Computed values

1. Ga2STe2 (Imm2), -1.5% biaxial strain in the (100) plane: DSH calculated band gap 2.4 eV
2. SrCaLi<sub>2</sub>P<sub>2</sub> (P-3m1): TASK calculated band gap 2.3 eV
3. La<sub>3</sub>Pt<sub>2</sub>CuIn<sub>3</sub> (P-62m), [0001]–[1-100] shear strain: +1.5%: DFT-r2SCAN calculated band gap 0.0 eV
4. InAl<sub>2</sub>P<sub>3</sub> (Cc): DFT-r2SCAN calculated band gap 2.0 eV
5. C6H6ClN (Pnma): DFT-HSE06 calculated band gap 3.6 eV
6. LaRh<sub>2</sub>Cu<sub>4</sub> (I4/mmm): DFT-HSE06 calculated band gap 0.0 eV
7. Cs<sub>3</sub>CaHg<sub>2</sub>Br<sub>9</sub> (P-3m1): r2SCAN+rVV10 calculated band gap 0.9 eV
8. Cu<sub>2</sub>NiSe<sub>2</sub> (Ibam): DFT-HSE06 calculated band gap 0.0 eV
9. Fe<sub>2</sub>RhCu (Cmmm): DFT-HSE06 calculated band gap 0.0 eV
10. La2CuGeN (P21/m): DFT-r2SCAN calculated band gap 0.0 eV
11. YScV2O8 (I-4), +1.5% biaxial strain in the (001) plane: WC calculated band gap 2.5 eV
12. SrCa<sub>3</sub>F<sub>8</sub> (Pm-3m): DFT-HSE06 calculated band gap 9.2 eV